Q: What does PET-OMat-S (machine-learned potential) give for In4P2NSb (Pmm2)?
A: The volume of the conventional unit cell is 202.7 Å³, the number of atoms in the cell is 8 and the volume per atom is 25.34 Å³.

Task: estimate the r²SCAN+U result for Cu2Mn3Cr(PO4)6 (P1).
Answer: volume of the conventional unit cell (Z = 1) 418.0 Å³ and volume per atom 11.61 Å³

Task: estimate the r2SCAN result for ReO3-type scandium trifluoride.
Answer: volume of the conventional unit cell 65.44 Å³ and number of atoms in the cell 4

Q: What does r2SCAN give for Bi2Al8O15 (C2/c)?
A: The volume of the conventional unit cell is 998.0 Å³ and the number of formula units Z is 4.

Task: estimate the PBEsol+SOC result for cubic AuCaBi.
Answer: volume of the conventional unit cell 321.5 Å³ and number of atoms in the cell 12

Task: estimate the PET-OMat-S (machine-learned potential) result for NaLuS2 (R-3m).
Answer: volume of the conventional unit cell (hexagonal axes, 12 atoms) 263.4 Å³

Q: What does BEEF-vdW give for NbCu (#123)?
A: The volume of the conventional unit cell is 30.48 Å³, the number of formula units Z is 1 and the volume per atom is 15.24 Å³.

Task: estimate the PET-OMat-S (machine-learned potential) result for RuMn<sub>2</sub>Pd (#123) (remark: doubtful: it relaxed to a cell whose proportions differ from the given one's by over 8%).
Answer: volume of the conventional unit cell (Z = 1) 56.42 Å³

Task: estimate the GFN1-xTB (tight binding) result for SnGe (#186).
Answer: volume of the conventional unit cell 113.1 Å³ and number of formula units Z 2

Q: What does r²SCAN+rVV10 give for Cs<sub>3</sub>LaBr<sub>6</sub> (#15)?
A: The volume of the conventional unit cell is 3286 Å³ and the number of atoms in the cell is 80.

Q: What does r2SCAN give for Cs<sub>5</sub>Pt<sub>2</sub>At (#140)?
A: The volume of the conventional unit cell (Z = 4) is 1492 Å³ and the volume per atom is 46.61 Å³.

Q: What does r2SCAN give for Y<sub>3</sub>Rh<sub>2</sub>B<sub>14</sub> (#10)?
A: The volume of the conventional unit cell is 191.3 Å³ and the number of atoms in the cell is 19.

Task: estimate the PBEsol result for CsAlSe3 (Cc).
Answer: volume of the conventional unit cell 642.5 Å³, number of formula units Z 4 and volume per atom 32.13 Å³

Task: estimate the r2SCAN result for LiAg<sub>3</sub> (#139).
Answer: volume of the conventional unit cell 132.6 Å³ and number of atoms in the cell 8

Task: estimate the r2SCAN result for SrSc<sub>2</sub>RuGe (#129).
Answer: volume of the conventional unit cell 229.8 Å³, number of atoms in the cell 10 and volume per atom 22.98 Å³

Q: What does PET-OMAD-S (machine-learned potential) give for LuGaO<sub>3</sub> (#194)?
A: The volume of the conventional unit cell (Z = 2) is 119.2 Å³.

Task: estimate the LDA result for ZrMoTe<sub>4</sub> (#187).
Answer: volume of the conventional unit cell 160.2 Å³ and number of atoms in the cell 6

Q: What does r2SCAN give for Ti<sub>6</sub>MnGe (#160)?
A: The volume of the conventional unit cell (hexagonal axes, Z = 3) is 383.3 Å³ and the volume per atom is 15.97 Å³.

Task: estimate the PBEsol result for M'-type lutetium tantalate.
Answer: volume of the conventional unit cell 141.6 Å³ and number of formula units Z 2

Q: What does r2SCAN give for GeSi<sub>2</sub> (#141)?
A: The volume of the conventional unit cell (12 atoms) is 250.9 Å³.

Task: estimate the PBEsol result for calcium fluoride (#62).
Answer: volume of the conventional unit cell (12 atoms) 146.1 Å³

Q: What does vdW-DF3-opt2 give for C<sub>14</sub>H<sub>14</sub>N<sub>4</sub>Se<sub>4</sub> (#2)?
A: The volume of the conventional unit cell (Z = 1) is 406.6 Å³ and the volume per atom is 11.29 Å³.

Q: What does PET-MAD-S 1.6+D3(BJ) (machine-learned potential) give for Zn<sub>2</sub>SeTe (#156)?
A: The volume of the conventional unit cell is 301.7 Å³, the number of formula units Z is 3 and the volume per atom is 25.14 Å³.

Task: estimate the r2SCAN result for LiAl(TeO<sub>3</sub>)<sub>2</sub> (#156).
Answer: volume of the conventional unit cell 132.2 Å³, number of atoms in the cell 10 and volume per atom 13.22 Å³